First-principles data

PET-MAD-S 1.6 (machine-learned potential) gives F₁₈NbTa₂Zn₃ (space group Immm) (remark: doubtful: the cell and its end members may not have kept one structure) a ΔE_mix vs. Fm3̄m ZnNbF₆ and Fm3̄m ZnTaF₆ of -5.760 meV atom⁻¹.